Calculated properties

SrBi2O6 (P-31m), at 9 GPa by HSE06+BSE → refractive index at 589 nm with excitons 2.251
chalcopyrite MgSiN2 (I-42d, #122) by HSE06+BSE → refractive index at 589 nm with excitons 2.156